Calculated properties

* trigonal GeSiO4 [P3121, No. 152]: r²SCAN mean α_L (1300 K) 10.2 10⁻⁶/K